First-principles data

compound & space group & method & magnitude of d$_{33}$ along [001] [pC/N] \\
\hline
monoclinic Zn$_{8}$Zr$_{7}$TiN$_{16}$ & Pm & r2SCAN, for one domain at 0 K & 35.8 \\